Task: estimate the HSE06 hybrid DFT result for a vacancy–arsenic defect pair (VGa–AsN) in wurtzite GaN (remark: As_N–v_Ga(0) can rearrange into a lower defect; As_N–v_Ga can rearrange into a lower defect).
Answer: binding energy of the complex (> 0 is attractive) for Fermi level at the valence band maximum 2.89 eV, binding energy of the complex (> 0 is attractive) for Fermi level in the middle of the gap 3.83 eV and binding energy of the complex (> 0 is attractive) for neutral pair from neutral constituents 4.01 eV

Q: What does r2SCAN+rVV10 give for Ni6Pd2Sn3Sb (space group Pmm2) (+1% uniaxial strain along [001], other dimensions held)?
A: The density of states N(E) averaged over approximately EF ± 0.4 eV is 0.619 states/eV per atom, the E_strained − E_unstrained is 1.147 meV/atom and the σ_uniaxial (tensile > 0) is 2.195 GPa.